Formula  Symmetry  Functional  Result
Sc2MgC  P63/mmc  DFT-r2SCAN  states at the Fermi level per eV per atom of its element (Sc 3d) 0.47; states at the Fermi level per eV per atom of its element (C 2p) 0.043
HfGeSi  Cmcm  DFT-r2SCAN  states at the Fermi level per eV per atom of its element (Hf 5d) 0.35; states at the Fermi level per eV per atom of its element (Ge 4s) 0.008; states at the Fermi level per eV per atom of its element (Ge 4p) 0.12; states at the Fermi level per eV per atom of its element (Si 3p) 0.15
HfTi2NiPd3As4  Pm  DFT-r2SCAN  states at the Fermi level per eV per atom of its element (Hf 5d) 0.17; states at the Fermi level per eV per atom of its element (Ti 3d) 0.32; states at the Fermi level per eV per atom of its element (Ni 3d) 0.12; states at the Fermi level per eV per atom of its element (Pd 4d) 0.070; states at the Fermi level per eV per atom of its element (As 4s) 0.003; states at the Fermi level per eV per atom of its element (As 4p) 0.062
Mg3Zr2In3  Pmmm  DFT-r2SCAN  states at the Fermi level per eV per atom of its element (Zr 4d) 0.94; states at the Fermi level per eV per atom of its element (In 5s) 0.010; states at the Fermi level per eV per atom of its element (In 5p) 0.17
lanthanum cobalt silicide LaCo3Si2  P6/mmm  DFT-r2SCAN  states at the Fermi level per eV per atom of its element (La 5d) 0.19; states at the Fermi level per eV per atom of its element (La 4f) 0.035; states at the Fermi level per eV per atom of its element (Co 3d) 0.39; states at the Fermi level per eV per atom of its element (Si 3p) 0.18
Ni-Pd-Au compound Ni4PdAu  F-43m  DFT-r2SCAN  states at the Fermi level per eV per atom of its element (Ni 3d) 1.01; states at the Fermi level per eV per atom of its element (Pd 4d) 0.58; states at the Fermi level per eV per atom of its element (Au 5d) 0.17
hafnium ruthenium zinc germanide HfRu4Zn2Ge  P4/mmm  DFT-r2SCAN  states at the Fermi level per eV per atom of its element (Hf 5d) 0.21; states at the Fermi level per eV per atom of its element (Ru 4d) 1.20; states at the Fermi level per eV per atom of its element (Zn 3d) 0.043; states at the Fermi level per eV per atom of its element (Ge 4s) 0.005; states at the Fermi level per eV per atom of its element (Ge 4p) 0.15
Cr-Fe-Ni compound CrFeNi2  I-4m2  DFT-r2SCAN  states at the Fermi level per eV per atom of its element (Cr 3d) 0.72; states at the Fermi level per eV per atom of its element (Fe 3d) 0.35; states at the Fermi level per eV per atom of its element (Ni 3d) 0.74
Y-Mg-Ga compound YMgGa  P6_3/mmc  DFT-r2SCAN  states at the Fermi level per eV per atom of its element (Y 4d) 0.30; states at the Fermi level per eV per atom of its element (Ga 4s) 0.004; states at the Fermi level per eV per atom of its element (Ga 4p) 0.12
CrPd12Ga3  P4/mmm  DFT-r2SCAN  states at the Fermi level per eV per atom of its element (Cr 3d) 1.03; states at the Fermi level per eV per atom of its element (Pd 4d) 0.81; states at the Fermi level per eV per atom of its element (Ga 4s) 0.15; states at the Fermi level per eV per atom of its element (Ga 4p) 0.13
Hf-Co-Ni compound Hf3Co8Ni  R3m  DFT-r2SCAN  states at the Fermi level per eV per atom of its element (Hf 5d) 0.52; states at the Fermi level per eV per atom of its element (Co 3d) 0.79; states at the Fermi level per eV per atom of its element (Ni 3d) 0.82
potassium uranium chloride K5U2Cl12  C2/m  r2SCAN+U  states at the Fermi level per eV per atom of its element (U 6d) 0.029; states at the Fermi level per eV per atom of its element (U 5f) 4.97; states at the Fermi level per eV per atom of its element (Cl 3p) 0.079